First-principles data

According to DFT (r2SCAN), Zn2MgSr (No. 194) has a λ at the reflectance dip of 520 nm and a R at the reflectance dip of 47 %.
At the DFT (r2SCAN) level, AlMgYCa (No. 216) shows a λ at the reflectance dip of 740 nm and a R at the reflectance dip of 51 %.
According to DFT (r2SCAN), Zn4Sr (No. 63) has a λ at the reflectance dip of 600 nm and a R at the reflectance dip of 68 %.
According to DFT (r2SCAN), TaNi2Zn (Fm-3m) has a λ at the reflectance dip of 740 nm and a R at the reflectance dip of 37 %.
According to DFT (r2SCAN), Al8Ir2Rh (No. 71) has a λ at the reflectance dip of 510 nm and a R at the reflectance dip of 41 %.
At the DFT (r2SCAN) level, CuY4PSe2 (No. 10) shows a λ at the reflectance dip of 580 nm and a R at the reflectance dip of 22 %.
At the r2SCAN+rVV10 level, Nd2Te5 (Cmcm) shows a λ at the reflectance dip of 540 nm and a R at the reflectance dip of 24 %.
According to r2SCAN+rVV10, La2IrS (R-3m) has a λ at the reflectance dip of 400 nm and a R at the reflectance dip of 35 %.
At the DFT (r2SCAN) level, AlNi2Zr2 (No. 127) shows a λ at the reflectance dip of 480 nm and a R at the reflectance dip of 52 %.
According to DFT (r2SCAN), Rh4CaGe2 (No. 136) has a λ at the reflectance dip of 670 nm and a R at the reflectance dip of 57 %.
At the DFT (r2SCAN) level, Pt2MgSc2 (No. 71) shows a λ at the reflectance dip of 410 nm and a R at the reflectance dip of 38 %.
According to DFT (r2SCAN), Ca4In2N (I41/amd) has a λ at the reflectance dip of 530 nm and a R at the reflectance dip of 44 %.
According to DFT (r2SCAN), BaMgSi (P4/nmm) has a λ at the reflectance dip of 430 nm and a R at the reflectance dip of 46 %.
According to DFT (r2SCAN), Sn3ZnSr2 (No. 25) has a λ at the reflectance dip of 700 nm and a R at the reflectance dip of 37 %.
At the DFT (r2SCAN) level, PtCa2Ge2 (No. 12) shows a λ at the reflectance dip of 520 nm and a R at the reflectance dip of 40 %.
According to DFT (r2SCAN), AuBa (No. 221) has a λ at the reflectance dip of 420 nm and a R at the reflectance dip of 9 %.